{"compound": "tetragonal CdP2", "method": "revTPSS", "unit cell volume [Å³]": 562.3, "number of atoms in the cell": 24}